{"compound": "TmFePd6", "space_group": "Fm-3m", "system": "double counting: fixed, bands: pbesol, kelvin: 600", "method": "PBEsol+DMFT at 600 K with a fixed double counting", "remark": "4f levels left out; 4f moments left out", "spectral weight on magnetic ions normalised to the total at the poorer edge of the DMFT energy gap, assigned 0 if there is no gap or a broad band sets it [%]": 0.00, "average long-lived magnetic moment of the Fe atoms from DMFT [Bohr magnetons]": 3.10}
{"compound": "Fm-3m PbSe(111) on R-3m Bi2GeTe4(0001)", "method": "r²SCAN+rVV10 with HSE06 band edges", "valence-band edge of the film above that of the substrate [eV]": 0.927, "conduction-band edge of the film above that of the substrate [eV]": 0.895}
{"compound": "Cs2K2OBr2", "space_group": "I4/mmm", "method": "r²SCAN+SOC", "spin-splitting energy ΔE (VB) [meV]": 0.00, "valence-band spin-splitting coefficient α [eV Å]": 0.00, "conduction-band spin splitting [meV]": 0.00, "SOC-induced spin-splitting parameter α (conduction band) [eV Å]": 0.00}
{"compound": "VSbO4", "space_group": "P21/c", "system": "at 600 K", "method": "r2SCAN", "a-axis κ_ph within one 100 nm crystallite [W/m-K]": 7.8, "lattice thermal conductivity along the b axis within a single 100 nm grain [W/m-K]": 7.7, "lattice thermal conductivity κ_L of an individual 100 nm crystallite along the c axis [W/m-K]": 9.6}
{"compound": "SnVS3Se", "space_group": "P3m1", "method": "PBEsol+DMFT", "long-time d-shell moment in the paramagnet (maximum over sites) [Bohr magnetons]": 0.658, "highest instantaneous on-site magnetic moment of the d electrons [Bohr magnetons]": 1.884, "quasiparticle mass enhancement factor m*/m_b": 1.551}
{"compound": "BaGeTeO6", "space_group": "P-31c", "system": "at 300 K", "method": "r2SCAN", "a-axis κ_ph within one 100 nm crystallite [W/m-K]": 7.2, "lattice thermal conductivity along the b axis within a single 100 nm grain [W/m-K]": 7.2, "lattice thermal conductivity κ_L of an individual 100 nm crystallite along the c axis [W/m-K]": 2.9}
{"compound": "LiVCoGa", "space_group": "F-43m", "method": "r2SCAN", "splitting of the top two valence bands [eV]": 1.22}
{"compound": "YScIn2N4", "space_group": "R-3m", "method": "HSE06", "computed bandgap energy [eV]": 3.11}
{"compound": "LaPd9Au3", "space_group": "C2/m", "method": "r2SCAN", "density of states at the Fermi level with spin-orbit coupling [per eV per atom]": 0.86}
{"compound": "Rh2NiSb", "space_group": "I4/mmm", "method": "r2SCAN", "electric field gradient (EFG) V_zz at rhodium nuclei [×10²¹ V/m²]": 2.96, "EFG asymmetry parameter η at the Rh site": 0.11, "electric field gradient (EFG) V_zz at nickel nuclei [×10²¹ V/m²]": -2.69, "EFG asymmetry parameter η at the Ni site": 0.50, "abs(C_Q) for Ni [MHz]": 10.5, "highest-frequency Ni NQR line [MHz]": 5.48}
{"compound": "Pr3RuO7", "space_group": "Amm2", "method": "r2SCAN", "remark": "4f moments left out", "log-log slope of magnetic moment versus volume": 0.04, "hydrostatic bulk modulus [GPa]": 91.3}
{"compound": "KHTe2O6F2", "space_group": "P1", "system": "(010) surface", "method": "r²SCAN+rVV10", "remark": "may be polar", "surface formation energy [J/m2]": 0.75}
{"compound": "Sc2MgAu", "space_group": "P4/mmm", "method": "r2SCAN", "K_0 [GPa]": 82}
{"compound": "CeYPdSe3", "space_group": "Cmcm", "method": "r2SCAN", "magnetization M [μB per atom]": 0.00}
{"compound": "Cs2AgAuCl6", "space_group": "I4/mmm", "system": "(100) surface, thickness t = 14.4 Å", "method": "HSE06", "computed bandgap energy [eV]": 2.12}
{"compound": "Ba3Ir2Ga3", "space_group": "Cmcm", "method": "r2SCAN", "ε_2 at 3 eV excluding the intraband (Drude) term": 9.3, "ε_2 at 5 eV excluding the intraband (Drude) term": 4.2}